Calculated properties

- β-gallium(III) oxide in C2/m, Zr_Ga-Oᵢ associate: PBE0 charge-state transition level (2+/1+) referenced to the VBM 1.25 eV, charge-state transition level (1+/1-) referenced to the VBM 2.82 eV
- CaGa2Al in Pnma: r²SCAN reflectance at 450 nm 57 %, reflectance at 550 nm 54 %, reflectance at 633 nm 51 %, reflectance at 650 nm 51 %
- monoclinic Sr₃Ce₂PuN₆ in C2/m: r2SCAN shifted to the HSE06 gap 589 nm index of refraction with vibration direction nearly normal to (001) 2.81, RI at 589 nm (along b) 3.29, refractive index for 589 nm light polarised at an angle of 7° to the a-axis 3.59
- orthorhombic Fr₂TiF₅ in Pmmm: r2SCAN+U energy above the convex hull 0.0 meV atom⁻¹, volumetric mass density 5.16 g/cc, formation energy E_f calculated with spin–orbit coupling (SOC) -3.377 eV atom⁻¹
- LaMgCuP2 in P3m1, holes: r2SCAN with spin–orbit coupling (remark: The undoped crystal's own electrons and holes change the coefficient by 10 μV/K or more up to 10¹⁸ per cm³ at 600 K and up to 10¹⁹ at 900 K, and the second set's often at heavier doping and lower temperature too. Those values hang on the gap, and on giving electrons and holes the same relaxation time. r2SCAN usually makes a gap too narrow. HSE06 gives these bands a gap of 1.03 eV) (S²σ/τ)_max at T = 300 K 7.4 ×10¹⁰ W/(m K² s), (S²σ/τ)_max at T = 600 K 25 ×10¹⁰ W/(m K² s), (S²σ/τ)_max at T = 900 K 49 ×10¹⁰ W/(m K² s)
- monoclinic Sm₃IrO₇ in Pm: r²SCAN maximum sphere-projected spin moment ms without 4f moments 0.80 Bohr magnetons, average spin splitting in the highest 1 eV of occupied states 0.013 eV, average spin splitting in the lowest 1 eV of unoccupied states 0.007 eV, energy of the lowest competing magnetic order relative to the lowest altermagnetic order -2.2 meV per magnetic atom
- amorphous 57.5SiO₂–32CaO–6.1P₂O₅–4.4B₂O₃ (mol%): r2SCAN with HSE06's shift (remark: a learned potential made the glass) calculated band gap energy by the Tauc method 6.876 eV, RI at 633 nm 1.563
- trigonal Ca₂SnS₃ in P3̄m1: MS2 (remark: doubtful: it includes the strain energy of another functional's geometry) formation energy -1.7 eV atom⁻¹
- Zn16Si16Sb31P in C2, (001) surface: r²SCAN γ_surf 0.7 J/m2
- trigonal BaNiTeO₆ in P312: r2SCAN+U wavenumber shift per unit pressure of the highest-lying mode 4.7 cm-1/GPa, mode Grüneisen parameter of the highest-frequency phonon 0.70, minimum mode Grüneisen parameter γ_min (ω ≥ 50 cm-1) -0.1, B 103 GPa
- monoclinic C₁₅H₁₄FNO₂ in C2: r2SCAN+rVV10 formation energy -0.2 eV atom⁻¹
- hexagonal Sc₂PtAl₃ in P6₃/mmc: r²SCAN magnetic polarization J 0.12 T, electron spin polarisation at εF 60 %
- rhombohedral Fe₃Co₃Si₂ in R3m: r²SCAN optical dielectric constant (real part, 633 nm) 11, ε2 at 633 nm 26
- cubic calcium scandate in Fd3̄m, point defect Ca_Sc: r2SCAN with HSE06 band edges (remark: further charges may be stable) 300 K emission peak width (FWHM) for capture of a CBM electron by the 0 charge state 0.62 eV
- SrWON2 in Cc: rev-vdW-DF2 atomic volume 13 A^3/atom
- orthorhombic Li₂MoTe₃ in Amm2: r²SCAN magnetic moment 0.0 μ_B/atom
- triclinic C₁₂H₁₈MnO₁₄S₂ in P1̄: r2SCAN+U+rVV10 elastic modulus c11 43.9 GPa, elastic modulus c12 16.4 GPa, elastic modulus c13 26.7 GPa, elastic modulus c22 18.2 GPa, elastic modulus c23 14.8 GPa, elastic modulus c33 61.6 GPa
- monoclinic Tl₂AgICl₆ in C2/m: r2SCAN+rVV10 absolute value of the nuclear quadrupole coupling constant of iodine 2794 MHz, max. NQR freq. (I) 837 MHz
- tetragonal CaMnGe in P4/nmm, 300 K: r²SCAN a-axis lattice thermal conductivity 7.8 W/mK, lattice thermal conductivity along the b axis 7.8 W/mK, κL,c 4.7 W/mK
- monoclinic Y₂AuSn₂ in C2/m: r²SCAN atomic volume 25 A^3/atom
- tetragonal NpOSe in P4/nmm, (100) surface, film thickness 3.8 Å: PBEsol+U (remark: doubtful: the result may have an error that comes from the set-up or the analysis) largest on-site spin moment 2.674 Bohr magnetons
- orthorhombic Ta₃O₇F in Cmmm: r²SCAN main component Vzz of the EFG tensor at F 11.1 ×10²¹ V/m², EFG asymmetry parameter η at the F site 0.15
- Ba2Pt2GaSn3 in Cm: r²SCAN resistivity × MFP, worst axis 33.8 ×10⁻¹⁶ Ω m²
- monoclinic InGa₃O₆ in Cm: r²SCAN band center of the strongest IR absorption 525 1/cm, intensity of the strongest infrared line 849 km/mol, infrared intensity sum 6311 km/mol, highest polar longitudinal optical phonon frequency 811 1/cm